1. Rb2K2Zn2SiGe (space group Amm2): r2SCAN0 unit-cell volume 524.5 Å³, number of formula units Z 2, volume per atom 32.78 Å³
2. RbKTa2O6 (space group Amm2): PBE unit-cell volume (20 atoms) 265.9 Å³, volume per atom 13.29 Å³
3. LuCo2Al (space group Fm-3m): LDA unit-cell volume (16 atoms) 213.0 Å³, volume per atom 13.31 Å³
4. PtAg2 (space group I4/mmm): r2SCAN unit-cell volume (6 atoms) 98.57 Å³
5. BeZn2CdTe4 (space group P-42m): SCAN unit-cell volume 224.0 Å³, number of formula units Z 1
6. Rb2Ac2USe6 (space group C2/m): r2SCAN+rVV10 unit-cell volume (Z = 2) 818.4 Å³
7. PtIn (space group P6/mmm): r2SCAN unit-cell volume (6 atoms) 123.1 Å³
8. Mg3Sb2O8 (space group Cmce): r2SCAN unit-cell volume 618.0 Å³, number of atoms in the cell 52
9. SrAlGeH (space group P3m1): revPBE unit-cell volume (Z = 1) 81.57 Å³
10. La2Ni2S (space group R-3m): r2SCAN unit-cell volume (hexagonal axes) 332.1 Å³, number of formula units Z 3, volume per atom 22.14 Å³
11. Rb2ThIrO6 (space group P6_3mc): r2SCAN unit-cell volume (20 atoms) 347.4 Å³
12. SnSi2 (space group I4/mmm): MACE-MPA-0 (machine-learned potential) unit-cell volume 119.0 Å³, number of formula units Z 2
13. Ag2HgGeSe2Te2 (space group Fmm2): PET-MAD-S 1.6 (machine-learned potential) unit-cell volume 943.0 Å³, number of formula units Z 4, volume per atom 29.47 Å³
14. CaYSbTe (space group P4/mmm): r2SCAN unit-cell volume 124.0 Å³, number of atoms in the cell 4
15. YVS4 (space group P-1): LDA+U unit-cell volume 273.2 Å³, number of atoms in the cell 12
16. AuBr (space group Fm-3m): MACE-MPA-0 (machine-learned potential) unit-cell volume 198.3 Å³, number of atoms in the cell 8
17. Mg6Hf2ZrIn3 (space group C2/m): HSE06 unit-cell volume (24 atoms) 509.0 Å³
18. LuHfIr (space group P4/nmm): PBE unit-cell volume 136.3 Å³, number of atoms in the cell 6
19. Li6Mn5SbO12 (space group C2): r2SCAN+U unit-cell volume 501.1 Å³, number of formula units Z 2
20. GdPt3 (space group Pm-3m): PBE unit-cell volume 71.24 Å³, number of atoms in the cell 4
21. InSnIBr2 (space group Cm): r2SCAN unit-cell volume (Z = 2) 438.4 Å³, volume per atom 43.84 Å³
22. InAlO3 (space group C2/m): HSE06 unit-cell volume 235.2 Å³, number of atoms in the cell 20
23. K3Mg2H7 (space group I4/mmm): r2SCAN unit-cell volume (Z = 2) 344.4 Å³
24. Ti3Ge (space group P4_2/n): r2SCAN unit-cell volume 539.2 Å³, number of atoms in the cell 32, volume per atom 16.85 Å³